DFT results

Compound & Space group & Functional & Remark & Result \\
\hline
triclinic NiB₈ & P1̄, triclinic & r²SCAN & - & volume of the unit cell 532.8 Å³; number of atoms in the cell 72; volume per atom 7.400 Å³ \\
tetragonal CaTi₂Ir₂ & I4/mmm, tetragonal & r²SCAN & - & cell volume V (10 atoms) 193.8 Å³ \\
triclinic C₂₀H₁₆Cl₄Cu₄P₄ & P1̄, triclinic & r²SCAN+D3(BJ) & - & conventional cell volume (48 atoms) 590.5 Å³ \\
tetragonal Sr₃Ga₂Cu₂O₅Se₂ & I4/mmm, tetragonal & r²SCAN & - & volume of the conventional unit cell 420.4 Å³; number of atoms in the cell 28 \\
hexagonal Lu₃AgAu₂Al₃ & P6̄2m, hexagonal & r²SCAN & - & cell volume V (9 atoms) 179.1 Å³; volume per atom 19.90 Å³ \\
C15 PuNi₂ & Fd3̄m, cubic & AM05 & doubtful: the run may have ended in a false, metastable or unconverged electronic or spin state & volume of the unit cell 310.0 Å³; number of atoms in the cell 24 \\
rock-salt CdTe & Fm-3m & PBE & - & unit cell volume (Z = 4) 229.8 Å³ \\
orthorhombic HfS₂ & Pnma, orthorhombic & r²SCAN & - & cell volume V 212.8 Å³; number of atoms in the cell 12 \\
L12 PdCu₃ & Pm3̄m, cubic & PBEsol & - & volume of the conventional unit cell (Z = 1) 48.61 Å³ \\
trigonal BaSrCr₄O₈ & P3̄1m, trigonal & PBEsol & - & cell volume 202.7 Å³; number of atoms in the cell 14; volume per atom 14.48 Å³ \\
triclinic LiGdCuI₅ & P1̄, triclinic & r²SCAN & - & conventional cell volume 596.8 Å³; number of formula units Z 2 \\
CoAl3 & P-3m1 & EAM (force field) & - & cell volume V (4 atoms) 56.41 Å³ \\
trigonal BaSrPt₂Ga₂ & P3̄m1, trigonal & HSE06 & - & volume of the unit cell 153.9 Å³; number of formula units Z 1; volume per atom 25.65 Å³ \\
tetragonal Ca₄DyO₅ & I4/m, tetragonal & r²SCAN & - & unit cell volume 273.8 Å³; number of formula units Z 2 \\
perovskite CsCaCl₃ & - & B3LYP & - & unit cell volume 166.6 Å³; number of formula units Z 1 \\
tetragonal SnO₂ & P4₂/nmc, tetragonal & r²SCAN+D3(BJ) & - & unit cell volume (6 atoms) 67.69 Å³ \\
tetragonal TaMnPt₆ & P4/mmm, tetragonal & r²SCAN & - & unit cell volume (8 atoms) 123.0 Å³; volume per atom 15.37 Å³ \\
trigonal ZrSn₂S₂Se₄ & P3m1, trigonal & HSE06+D3(BJ) & - & volume of the conventional unit cell (9 atoms) 211.0 Å³ \\
K2Mg2(CO3)3 & P63/mmc & r²SCAN+rVV10 & - & cell volume 371.5 Å³; number of atoms in the cell 32 \\
orthorhombic Ce₂O₂Cl₅ & Cmmm, orthorhombic & r²SCAN & - & unit cell volume (18 atoms) 487.7 Å³ \\
hexagonal Laves phase ScOs₂ & - & PBEsol & - & conventional cell volume (12 atoms) 195.4 Å³ \\
orthorhombic Sr₂CaF₆ & Immm, orthorhombic & PBEsol & - & unit cell volume 270.3 Å³; number of atoms in the cell 18 \\
tetragonal Rh₄Ni & I4/m, tetragonal & PBEsol & - & unit cell volume 129.5 Å³; number of formula units Z 2 \\
SrNiBN & P4/nmm & r²SCAN & - & conventional cell volume 105.2 Å³; number of atoms in the cell 8 \\
Ca3SrNb2O9 & P-3m1 & MACE-MPA-0 (machine-learned potential) & - & conventional cell volume (15 atoms) 236.4 Å³; volume per atom 15.76 Å³ \\
monoclinic HfZr₅N₆ & C2/m, monoclinic & CHGNet 0.3.0 (machine-learned potential) & - & unit-cell volume 292.1 Å³; number of atoms in the cell 24 \\
α-MnBi & - & r²SCAN & - & volume of the conventional unit cell (Z = 2) 97.28 Å³ \\
cubic ZnS & - & PET-OMat-S (machine-learned potential) & - & unit cell volume 161.6 Å³; number of atoms in the cell 8; volume per atom 20.21 Å³ \\
cubic CaMgYZn & F4̄3m, cubic & r²SCAN+SOC & - & cell volume 414.5 Å³; number of formula units Z 4; volume per atom 25.91 Å³ \\
monoclinic Ce₂Mo₂C₃ & C2/m, monoclinic & PBE & - & conventional cell volume 213.5 Å³; number of atoms in the cell 14 \\
rhombohedral YSc₃O₆ & R3̄, rhombohedral & r²SCAN & - & conventional cell volume (hexagonal axes, 30 atoms) 397.1 Å³; volume per atom 13.24 Å³ \\
orthorhombic Hf₂MoN₃ & Immm, orthorhombic & SG4 & - & unit cell volume (Z = 2) 130.2 Å³ \\